Y6PuO12 (R-3); r2SCAN; magnetisation: 0.088 T
KMnTeO6 (P312); r2SCAN; magnetisation: 0.18 T
Ta3Fe8In (P3m1); r2SCAN; magnetisation: 1.15 T; spin polarisation at Fermi level: 2 %
Ti5Ru4Ir (P4/mmm); r2SCAN; magnetisation: 0.013 T; spin polarisation at Fermi level: 11 %
Ni2CoSb (P4/mmm); r2SCAN; magnetisation: 0.45 T; spin polarisation at Fermi level: 56 %
MnAl2 (I41/amd); r2SCAN; magnetisation: 0.78 T; spin polarisation at Fermi level: -26 %
ScNb2Ga2 (P4/mbm); r2SCAN; magnetisation: 0.10 T; spin polarisation at Fermi level: 8 %
Mn2Pd4AlSn (R-3m); r2SCAN; magnetisation: 0.84 T; spin polarisation at Fermi level: 2 %
RbTlNpBr6 (P-31c); r²SCAN+rVV10; magnetisation: 0.099 T
Hf2Ti3Ir (P63/mmc); r2SCAN; magnetisation: 0.098 T; spin polarisation at Fermi level: -18 %
MnNi4Rh (C2/m); r2SCAN; magnetisation: 1.22 T; spin polarisation at Fermi level: -39 %
C23H24Cl2CoN5O2P (P1); r²SCAN+rVV10; magnetisation: 0.059 T
Co5Ge (Cmmm); r2SCAN; magnetisation: 1.46 T; spin polarisation at Fermi level: -44 %
Y2Sc4Au3C3 (C2/c); r2SCAN; magnetisation: 0.070 T; spin polarisation at Fermi level: 31 %
WFeCo2 (Fm-3m); r2SCAN; magnetisation: 1.49 T; spin polarisation at Fermi level: -52 %
Mn2FeGe3 (Cmmm); r2SCAN; magnetisation: 0.81 T; spin polarisation at Fermi level: -6 %
TlCdPuTe3 (Cmcm); r²SCAN+rVV10; magnetisation: 0.29 T
Sr2PtRuO6 (C2/m); r2SCAN; magnetisation: 0.17 T; spin polarisation at Fermi level: 99 %
PbCuPdF6 (C2); r²SCAN+U; magnetisation: 0.082 T
NaCeCdCl6 (P-31c); r²SCAN+U; magnetisation: 0.046 T
HfCrAl (Amm2); r2SCAN; magnetisation: 0.27 T; spin polarisation at Fermi level: 6 %
Cs2UNb3O12 (R-3m); r2SCAN; magnetisation: 0.023 T; spin polarisation at Fermi level: -32 %